DFT results

CsBiF6 (caesium hexafluorobismuthate) in R-3, #148 / DFT (PBE) / unit-cell volume (hexagonal axes): 498.9 Å³ / number of atoms in the cell: 24 / volume per atom: 20.79 Å³
Pd2Gd2Mg in P4/mbm, #127 / PBE+U / unit-cell volume (10 atoms): 231.9 Å³
MoMnI6 in P312, #149 / r²SCAN+U+rVV10 / unit-cell volume (Z = 1): 283.2 Å³
AlNiZnHf in P6_3mc, #186 / HSE12s / unit-cell volume (Z = 2): 122.3 Å³
PdPtSi2 in Pmc2_1, #26 / DFT (PBE) / unit-cell volume (Z = 2): 121.7 Å³
GeBi2Te4 in I-4m2, #119 / DFT (PBEsol) / unit-cell volume (Z = 2): 453.8 Å³ / volume per atom: 32.42 Å³
LaAgZnGa2 in I-4m2 / DFT (PBEsol) / unit-cell volume (Z = 2): 197.1 Å³
Na2SiS3 in Cmc21 / r2SCAN meta-GGA / unit-cell volume (Z = 4): 572.6 Å³
LiCN (lithium cyanide) in Pmmn, #59 / MACE-MPA-0 (machine-learned potential) (remark: doubtful: it relaxed to a cell whose proportions differ from the given one's by over 8%) / unit-cell volume: 67.83 Å³ / number of atoms in the cell: 6
Ni2Y3Si3 in Cmcm, #63 / r2SCAN meta-GGA / unit-cell volume (Z = 4): 583.0 Å³
SrBa2H3O3Br3 in R3, #146 / DFT-LDA / unit-cell volume (hexagonal axes, 36 atoms): 696.1 Å³
alpha-cristobalite silicon dioxide / rigid-ion Morse (force field) / unit-cell volume (12 atoms): 159.3 Å³ / volume per atom: 13.27 Å³
Li2CaTiO4 in I-42m / r2SCAN meta-GGA / unit-cell volume: 177.8 Å³ / number of atoms in the cell: 16
Sc3Ge2 in Pnma / r2SCAN meta-GGA / unit-cell volume (20 atoms): 425.6 Å³
Zn4Se3S in P-43m, #215 / DFT (PBEsol) / unit-cell volume: 172.9 Å³ / number of formula units Z: 1
CdBaS2 in Cmc2_1, #36 / vdW-DF-cx / unit-cell volume (Z = 4): 423.0 Å³
AlNiPt2 in P4/mmm, #123 / optB86b-vdW / unit-cell volume: 54.48 Å³ / number of atoms in the cell: 4
Ni2Ir2Ru3 in R-3m, #166 / r2SCAN meta-GGA / unit-cell volume (hexagonal axes): 273.5 Å³ / number of atoms in the cell: 21
BeTe (beryllium telluride) in R-3m, #166 / PBEsol+D3(BJ) / unit-cell volume (hexagonal axes): 254.5 Å³ / number of atoms in the cell: 12
Sn3C in Pmn2_1, #31 / DFT (PBE) / unit-cell volume: 207.3 Å³ / number of formula units Z: 2 / volume per atom: 25.91 Å³
Sc12Bi11AsO48 in C2, #5 / r²SCANh / unit-cell volume (Z = 2): 1768 Å³
elpasolite YKRb2F6 in Fm-3m, #225 / SevenNet-0 (machine-learned potential) / unit-cell volume (40 atoms): 855.3 Å³
AgYCaS3 in C2/m, #12 / SevenNet-l3i5 (machine-learned potential) / unit-cell volume (Z = 4): 535.3 Å³
Sn2AgNi3Sb in Cm, #8 / r2SCAN meta-GGA / unit-cell volume (Z = 2): 241.5 Å³ / volume per atom: 17.25 Å³